Task: estimate the rev-vdW-DF2 result for Ga2B2N3As (P3m1) (P = 6 GPa).
Answer: average volume per atom 11.2 A^3/atom

Task: estimate the r2SCAN+rVV10 result for CsNi25Sn5Te10 (cesium nickel tin telluride) (P4/m).
Answer: average volume per atom 20.8 A^3/atom

Q: What does DFT (PBEsol) give for TaNbNi6 intermetallic (Cmmm)?
A: The average volume per atom is 11.9 A^3/atom.

Task: estimate the DFT (r2SCAN) result for Y3CoZn2 intermetallic (Pnma).
Answer: average volume per atom 21.9 A^3/atom